1. ScAs<sub>3</sub>S<sub>6</sub> (P2<sub>1</sub>/m, monoclinic), mobile holes (h⁺): HSE06 + spin-orbit coupling S (900 K, doping 1e+18 cm⁻³) 634 μV/K, S (900 K, doping 1e+19 cm⁻³) 455 μV/K, S (900 K, doping 1e+20 cm⁻³) 256 μV/K, S (900 K, doping 1e+21 cm⁻³) 56 μV/K